Computed values

ZnGa₂O₄ (Imma) was studied in r2SCAN, where its CV at 50 K equals 14.0 J/(mol K), its CV at 100 K equals 48.3 J/(mol K), its CV at 200 K equals 103.6 J/(mol K), its CV at 298 K equals 133.0 J/(mol K), its CV at 600 K equals 161.7 J/(mol K) and its CV at 1000 K equals 170.1 J/(mol K).
Within r2SCAN, Ni₄Zn₃Ga (Pmma) is found to have an E_hull of 6 meV/atom, an atomisation energy per atom of 3.53 eV/atom, an electronic density of states at the Fermi level N(EF) of 0.34 per eV per atom, an unrenormalized Sommerfeld coefficient γ0 of 6.48 mJ/(mol K²) and a density of 8.92 g cm⁻³.
Within PBEsol+DMFT, Ta₂Cr₃C₂N₃ (P3m1) (-1.5% biaxial strain in the (0001) plane) is found to have a Sommerfeld parameter γ of 7.51 mJ/(mol K²).
Within PBEsol+DMFT, La₄RhLi₃ (Pmm2) (on the lattice of La4RhCu3) is found to have a Sommerfeld parameter γ of 15.392 mJ/(mol K²).
Within r2SCAN, BaCu₉Ge₄ (I4/mcm) is found to have an E_hull of 0.0 meV/atom, an atomisation energy per atom of 3.92 eV/atom, an electronic density of states at the Fermi level N(EF) of 0.18 per eV per atom, an unrenormalized Sommerfeld coefficient γ0 of 6.0 mJ/(mol K²) and a density of 8.08 g cm⁻³.
K₂Sb₄O₁₁ (C2/m) was studied in r2SCAN, where its lattice vibrational entropy at 50 K equals 42 J/(mol K), its lattice vibrational entropy at 100 K equals 114 J/(mol K), its lattice vibrational entropy at 200 K equals 250 J/(mol K), its lattice vibrational entropy at 298 K equals 366 J/(mol K), its lattice vibrational entropy at 600 K equals 615 J/(mol K) and its lattice vibrational entropy at 1000 K equals 821 J/(mol K).
Y2NiP (Amm2) was studied in r2SCAN, where its E_hull equals 67 meV/atom, its atomisation energy per atom equals 5.13 eV/atom, its electronic density of states at the Fermi level N(EF) equals 0.63 per eV per atom, its unrenormalized Sommerfeld coefficient γ0 equals 5.92 mJ/(mol K²) and its density equals 5.47 g cm⁻³.
Within r2SCAN+rVV10, La5YTe6 (C2/m) is found to have an E_hull of 9 meV/atom, an atomisation energy per atom of 5.17 eV/atom, an electronic density of states at the Fermi level N(EF) of 0.66 per eV per atom, an unrenormalized Sommerfeld coefficient γ0 of 18.7 mJ/(mol K²), a density of 6.52 g cm⁻³ and a formation energy with SOC of -1.782 eV/atom.